DFT results

Calculations on C13H22O5 (No. 2) with r2SCAN+rVV10 yield a formation energy of -0.35 eV/atom.
Calculations on SnBi4S7 (No. 164) with r2SCAN+rVV10 yield a formation energy of -0.42 eV/atom.
Calculations on Cs3RbSe2 (P-4m2) with PET-OMAD-S (machine-learned potential) yield a formation energy of -1.08 eV/atom.
With r2SCAN+rVV10, we obtain for Cu5Te2F (I-4c2) a formation energy of -0.25 eV/atom.
Calculations on Ba2KP5 (No. 36) with r2SCAN+rVV10 yield a formation energy of -0.90 eV/atom.
With HSE06, we obtain for BaAuSi (P-6m2) a formation energy of -0.57 eV/atom.
With r2SCAN+rVV10, we obtain for GaSb3Se6 (No. 36) a formation energy of -0.30 eV/atom.
Calculations on MoZrHfN3 (No. 187) with HSE06 (remark: doubtful: it includes the strain energy of another functional's geometry) yield a formation energy of -1.11 eV/atom.
With rev-vdW-DF2, we obtain for Pt2HfNbTe8 (No. 12) (remark: doubtful: it includes the strain energy of another functional's geometry) a formation energy of -0.52 eV/atom.
Calculations on CdAsP (No. 24) with HSEsol yield a formation energy of -0.12 eV/atom.
Calculations on KSbTe3O12·H2O (P1) with r²SCAN yield a formation energy of -1.20 eV/atom.
With r²SCAN, we obtain for RbPSe6 (No. 29) a formation energy of -0.42 eV/atom.
Calculations on PdSe (No. 166) with PET-MAD-S 1.6 (machine-learned potential) (remark: doubtful: it includes the strain energy of another functional's geometry) yield a formation energy of -0.24 eV/atom.
Calculations on AlNaGeO4 (No. 82) with RPA@r2SCAN yield a formation energy of -2.50 eV/atom.
With r²SCAN, we obtain for Mg3CaO4 (No. 65) a formation energy of -2.94 eV/atom.
Calculations on IrFe (No. 166) with r²SCAN yield a formation energy of -0.12 eV/atom.
With r²SCAN, we obtain for Lu2TlF7 (No. 65) a formation energy of -3.90 eV/atom.
Calculations on kagome Sn2Fe3 with HSEsol yield a formation energy of 0.00 eV/atom.
Calculations on RuCu2S3 (No. 29) with r2SCAN+rVV10 yield a formation energy of -0.35 eV/atom.
Calculations on MoLi2O4 (No. 148) with r2SCAN+U yield a formation energy of -2.24 eV/atom. Experiment gives MoLi2O4 (R-3) a formation enthalpy of -1521 kJ/mol (hexagonal).
Calculations on C12H14O5S (No. 2) with r2SCAN+rVV10 yield a formation energy of -0.17 eV/atom.
With r²SCAN, we obtain for MoMnPt2 (P4/mmm) a formation energy of -0.51 eV/atom.
Calculations on TmNi3Ga2 (P6/mmm) with r²SCAN yield a formation energy of -0.57 eV/atom.
Calculations on FeK3O4 (No. 139) with LDA (remark: doubtful: it includes the strain energy of another functional's geometry) yield a formation energy of -1.56 eV/atom.